Calculated properties

| compound | space group | functional | remark | maximum zone-center phonon frequency (no LO-TO splitting) [cm-1] |
|---|---|---|---|---|
| ordered PbS0.25Se0.5Te0.25 | P-4m2, #115 | GAM | without LO-TO splitting | 182 |